Computed values

r2SCAN + spin-orbit coupling gives holes in CdBeSe2 [#8] a thermopower at room temperature for a doping level of 1e+18 cm⁻³ of 462 μV K⁻¹, a thermopower at room temperature for a doping level of 1e+19 cm⁻³ of 270 μV K⁻¹, a thermopower at room temperature for a doping level of 1e+20 cm⁻³ of 115 μV K⁻¹ and a thermopower at room temperature for a doping level of 1e+21 cm⁻³ of 35 μV K⁻¹. r2SCAN + spin-orbit coupling predicts that electrons in SrZr(PO4)2 [P-1] (remark: The electrons are so heavy that they may hop rather than move in bands, which the calculation assumes) has a thermopower at room temperature for a doping level of 1e+18 cm⁻³ of -729 μV K⁻¹, a thermopower at room temperature for a doping level of 1e+19 cm⁻³ of -531 μV K⁻¹, a thermopower at room temperature for a doping level of 1e+20 cm⁻³ of -333 μV K⁻¹ and a thermopower at room temperature for a doping level of 1e+21 cm⁻³ of -145 μV K⁻¹. HSE06 + spin-orbit coupling gives holes in BaPtSi [P213] a thermopower at room temperature for a doping level of 1e+18 cm⁻³ of 7 μV K⁻¹, a thermopower at room temperature for a doping level of 1e+19 cm⁻³ of 7 μV K⁻¹, a thermopower at room temperature for a doping level of 1e+20 cm⁻³ of 7 μV K⁻¹ and a thermopower at room temperature for a doping level of 1e+21 cm⁻³ of 6 μV K⁻¹. HSE06 + spin-orbit coupling gives electrons in LaTaS4 [I41/amd] a thermopower at room temperature for a doping level of 1e+18 cm⁻³ of -447 μV K⁻¹, a thermopower at room temperature for a doping level of 1e+19 cm⁻³ of -253 μV K⁻¹, a thermopower at room temperature for a doping level of 1e+20 cm⁻³ of -95 μV K⁻¹ and a thermopower at room temperature for a doping level of 1e+21 cm⁻³ of -26 μV K⁻¹. HSE06 + spin-orbit coupling predicts that conduction electrons in ordered Hg0.5Cd0.5S [#31] has a thermopower at room temperature for a doping level of 1e+18 cm⁻³ of -229 μV K⁻¹, a thermopower at room temperature for a doping level of 1e+19 cm⁻³ of -80 μV K⁻¹ and a thermopower at room temperature for a doping level of 1e+20 cm⁻³ of -22 μV K⁻¹. r2SCAN + spin-orbit coupling gives holes in InMo3Se3 [#176] (remark: The undoped crystal's own electrons and holes change the coefficient by 10 μV/K or more up to 10²⁰ per cm³ at 300 K, up to 10²⁰ at 600 K and up to 10²⁰ at 900 K, and the second set's often at heavier doping and lower temperature too. Those values, of which some even have their sign reversed, hang on the overlap, and on giving electrons and holes the same relaxation time. r2SCAN can close a real gap. HSE06 gives these bands no gap) a thermopower at room temperature for a doping level of 1e+20 cm⁻³ of 12 μV K⁻¹ and a thermopower at room temperature for a doping level of 1e+21 cm⁻³ of -11 μV K⁻¹. r2SCAN + spin-orbit coupling predicts that holes in zinc gallate [#74] has a thermopower at room temperature for a doping level of 1e+18 cm⁻³ of 730 μV K⁻¹, a thermopower at room temperature for a doping level of 1e+19 cm⁻³ of 532 μV K⁻¹, a thermopower at room temperature for a doping level of 1e+20 cm⁻³ of 334 μV K⁻¹ and a thermopower at room temperature for a doping level of 1e+21 cm⁻³ of 141 μV K⁻¹. r2SCAN + spin-orbit coupling gives holes in K3MoO3(PO4) [C2/m] (remark: The holes are so heavy that they may hop rather than move in bands, which the calculation assumes) a thermopower at room temperature for a doping level of 1e+18 cm⁻³ of 737 μV K⁻¹, a thermopower at room temperature for a doping level of 1e+19 cm⁻³ of 539 μV K⁻¹, a thermopower at room temperature for a doping level of 1e+20 cm⁻³ of 339 μV K⁻¹ and a thermopower at room temperature for a doping level of 1e+21 cm⁻³ of 129 μV K⁻¹. HSE06 + spin-orbit coupling predicts that holes in BaGaAlSe4 [#125] has a thermopower at room temperature for a doping level of 1e+18 cm⁻³ of 536 μV K⁻¹, a thermopower at room temperature for a doping level of 1e+19 cm⁻³ of 343 μV K⁻¹, a thermopower at room temperature for a doping level of 1e+20 cm⁻³ of 177 μV K⁻¹ and a thermopower at room temperature for a doping level of 1e+21 cm⁻³ of 56 μV K⁻¹. r2SCAN + spin-orbit coupling gives conduction electrons in ZnSiAsP [#24] a thermopower at room temperature for a doping level of 1e+18 cm⁻³ of -446 μV K⁻¹, a thermopower at room temperature for a doping level of 1e+19 cm⁻³ of -254 μV K⁻¹, a thermopower at room temperature for a doping level of 1e+20 cm⁻³ of -107 μV K⁻¹ and a thermopower at room temperature for a doping level of 1e+21 cm⁻³ of -31 μV K⁻¹. HSE06 + spin-orbit coupling predicts that holes in hemimorphite (Zn4Si2O7(OH)2·H2O) has a thermopower at room temperature for a doping level of 1e+18 cm⁻³ of 758 μV K⁻¹, a thermopower at room temperature for a doping level of 1e+19 cm⁻³ of 560 μV K⁻¹, a thermopower at room temperature for a doping level of 1e+20 cm⁻³ of 363 μV K⁻¹ and a thermopower at room temperature for a doping level of 1e+21 cm⁻³ of 171 μV K⁻¹. r2SCAN + spin-orbit coupling predicts that electrons in alpha-KNO3 [Pnma] has a thermopower at room temperature for a doping level of 1e+18 cm⁻³ of -591 μV K⁻¹, a thermopower at room temperature for a doping level of 1e+19 cm⁻³ of -393 μV K⁻¹, a thermopower at room temperature for a doping level of 1e+20 cm⁻³ of -204 μV K⁻¹ and a thermopower at room temperature for a doping level of 1e+21 cm⁻³ of -65 μV K⁻¹. HSE06 + spin-orbit coupling predicts that conduction electrons in ordered Mg0.25Zn0.75Te [#121] has a thermopower at room temperature for a doping level of 1e+18 cm⁻³ of -247 μV K⁻¹, a thermopower at room temperature for a doping level of 1e+19 cm⁻³ of -90 μV K⁻¹ and a thermopower at room temperature for a doping level of 1e+20 cm⁻³ of -53 μV K⁻¹. HSE06 + spin-orbit coupling predicts that holes in monoclinic lanthanum tantalate has a thermopower at room temperature for a doping level of 1e+18 cm⁻³ of 694 μV K⁻¹, a thermopower at room temperature for a doping level of 1e+19 cm⁻³ of 496 μV K⁻¹, a thermopower at room temperature for a doping level of 1e+20 cm⁻³ of 306 μV K⁻¹ and a thermopower at room temperature for a doping level of 1e+21 cm⁻³ of 151 μV K⁻¹. r2SCAN + spin-orbit coupling predicts that electrons in Ca2CdP2 [Cmc21] has a thermopower at room temperature for a doping level of 1e+18 cm⁻³ of -476 μV K⁻¹, a thermopower at room temperature for a doping level of 1e+19 cm⁻³ of -284 μV K⁻¹, a thermopower at room temperature for a doping level of 1e+20 cm⁻³ of -136 μV K⁻¹ and a thermopower at room temperature for a doping level of 1e+21 cm⁻³ of -42 μV K⁻¹. HSE06 + spin-orbit coupling gives electrons in Ba3TeS2 [P-3m1] a thermopower at room temperature for a doping level of 1e+18 cm⁻³ of -496 μV K⁻¹, a thermopower at room temperature for a doping level of 1e+19 cm⁻³ of -300 μV K⁻¹, a thermopower at room temperature for a doping level of 1e+20 cm⁻³ of -125 μV K⁻¹ and a thermopower at room temperature for a doping level of 1e+21 cm⁻³ of -31 μV K⁻¹.